crystal  space group  method  result
YMg2Pd3  P4/mmm  DFT-r2SCAN  Y-site Vzz -3.32 ×10²¹ V/m²; η of the EFG at Y 0.00; Mg-site Vzz 0.15 ×10²¹ V/m²; η of the EFG at Mg 0.00; unsigned quadrupole coupling constant (QCC) of Mg 0.706 MHz; highest Mg NQR frequency 0.212 MHz
RaAg2SiS4  I222  DFT-r2SCAN  S-site Vzz 9.42 ×10²¹ V/m²; η of the EFG at S 0.91; unsigned quadrupole coupling constant (QCC) of S 15.8 MHz; highest S NQR frequency 8.93 MHz
LaCuTe2  P2/m  r2SCAN+rVV10  Cu-site Vzz 1.40 ×10²¹ V/m²; η of the EFG at Cu 0.22; unsigned quadrupole coupling constant (QCC) of Cu 7.46 MHz; highest Cu NQR frequency 3.76 MHz
La3AgZn2  P4/mmm  DFT-r2SCAN  Ag-site Vzz -1.31 ×10²¹ V/m²; η of the EFG at Ag 0.00; Zn-site Vzz 0.71 ×10²¹ V/m²; η of the EFG at Zn 0.00; unsigned quadrupole coupling constant (QCC) of Zn 2.08 MHz; highest Zn NQR frequency 0.624 MHz